With r²SCAN+U+rVV10, we obtain for monoclinic Ni(NO$_{3}$)$_{2}$·2H$_{2}$O (space group P2$_{1}$/c) a Weiss temperature of 3.4 K. In the lab, Ni(NO3)2(H2O)2 (phase not stated) shows a Curie-Weiss temperature of 2.5 K (magnetic susceptibility).
With r2SCAN meta-GGA, we obtain for TiV2O4 (space group Fd-3m) a Weiss temperature of -1270 K.
With r2SCAN meta-GGA, we obtain for tetragonal La$_{2}$FeIr$_{3}$P$_{4}$ (space group P$\bar{4}$m2) a Weiss temperature of -508 K.
With r²SCAN+U, we obtain for Tl4Mg3MnF12 (space group Im-3m) a Weiss temperature of -0.46 K.
With r²SCAN+rVV10, we obtain for orthorhombic Gd$_{2}$Te$_{3}$ (space group Pnma) a Weiss temperature of -13 K.
Calculations on hexagonal AuVSe$_{2}$ (space group P6$_{3}$/mmc) with r2SCAN meta-GGA yield a Weiss temperature of -912 K.
Calculations on monoclinic Gd$_{2}$ZnO$_{4}$ (space group C2/m) with r2SCAN meta-GGA yield a Weiss temperature of -20 K.
Calculations on trigonal Cr$_{2}$C (space group P$\bar{3}$1m) with r2SCAN meta-GGA (remark: With all its spins parallel, the crystal lies 104 meV per spin above this order in r2SCAN, which is far less than in the model. So its spins don't follow the model, and none of these values can be relied on) yield a Weiss temperature of -1490 K.
Calculations on orthorhombic Sc$_{2}$CoNiGa (space group Imm2) with r2SCAN meta-GGA yield a Weiss temperature of -15 K.
With r²SCAN+U+rVV10, we obtain for orthorhombic NaTl$_{2}$MnBr$_{5}$ (space group Cmc2$_{1}$) a Weiss temperature of 2.6 K.
Calculations on Sc2Co3Si (space group P63/mmc) with r2SCAN meta-GGA (remark: With all its spins parallel, the crystal lies 6.2 meV per spin above this order in r2SCAN, which is far more than in the model. So its spins don't follow the model, and none of these values can be relied on) yield a Weiss temperature of 1050 K.
With r2SCAN meta-GGA, we obtain for tetragonal Ti$_{2}$MnIr$_{2}$AgGa$_{2}$ (space group P$\bar{4}$m2) a Weiss temperature of 182 K and an energy span of the magnon dispersion of 175 meV.
With r²SCAN+U+rVV10, we obtain for triclinic C$_{12}$H$_{18}$Mn$_{3}$N$_{4}$O$_{18}$ (space group P$\bar{1}$) a Weiss temperature of -10 K.
Calculations on CoPdZn2 (space group P4/mmm) with r2SCAN meta-GGA yield a Weiss temperature of 304 K.
With r²SCAN+U, we obtain for monoclinic InVF$_{4}$ (space group C2/c) a Weiss temperature of -22 K.
With r²SCAN+rVV10, we obtain for triclinic C$_{18}$H$_{34}$CoN$_{4}$O$_{14}$ (space group P$\bar{1}$) a Weiss temperature of -0.30 K.
With r²SCAN+U, we obtain for Rb2MnO3 (space group Cmcm) a Weiss temperature of -57 K.
With r2SCAN meta-GGA, we obtain for Hf2PdCu3 (space group P4mm) a Weiss temperature of 51 K.
Calculations on monoclinic Na$_{3}$Cd$_{2}$OsO$_{6}$ (space group C2/m) with r2SCAN meta-GGA yield a Weiss temperature of -267 K.
Calculations on CrGeNbO6 (space group P42nm) with r²SCAN+U yield a Weiss temperature of -26 K.
Calculations on hexagonal Ti$_{6}$MnSb$_{2}$ (space group P$\bar{6}$2m) with r2SCAN meta-GGA yield a Weiss temperature of 437 K.
With r²SCAN+U, we obtain for monoclinic MnVP$_{2}$O$_{7}$ (space group C2) a Weiss temperature of -44 K.
Calculations on monoclinic Gd$_{2}$SCl$_{4}$ (space group C2/c) with r2SCAN meta-GGA yield a Weiss temperature of -1.1 K.
With r2SCAN meta-GGA, we obtain for Cs3RuF7 (space group P4/mbm) a Weiss temperature of 0.044 K.
Calculations on monoclinic KMgTiCl$_{6}$ (space group C2/c) with r²SCAN+U+rVV10 yield a Weiss temperature of 0.27 K.
Calculations on tetragonal Ba$_{3}$IrO$_{6}$ (space group P4/mnc) with r2SCAN meta-GGA yield a Weiss temperature of -154 K.
With r²SCAN+U, we obtain for PbFe(SeO4)2 (space group C2/m) a Weiss temperature of 0.20 K.
With r2SCAN meta-GGA, we obtain for V2Se3 (space group C2/m) a Weiss temperature of -514 K.
Calculations on Ag2 F6 Ru1 (space group P4$_2$/mnm) with r2SCAN meta-GGA yield a Weiss temperature of -0.003 K.
Calculations on monoclinic Mg$_{3}$CrI$_{8}$ (space group C2/m) with r²SCAN+U+rVV10 yield a Weiss temperature of 6.1 K.
With r2SCAN meta-GGA, we obtain for tetragonal NaMnSb (space group P4/nmm) a Weiss temperature of -1810 K and a minimum spin-wave velocity of 9.7 km/s.
Calculations on Ca2CrO3(PO4) (space group Cm) with r²SCAN+U yield a Weiss temperature of -0.53 K.